Task: estimate the r²SCAN result for LuRh3C (Pm-3m).
Answer: unit cell volume 69.85 Å³ and number of formula units Z 1